Simulation summary

Compound, Space group, Functional, Mean distance from Rb to its 6 nearest neighbours [Å], Mean distance from Cs to its 6 nearest neighbours [Å]
monoclinic CsRb3AuI2Cl, Pm, r²SCAN, 3.575, 3.668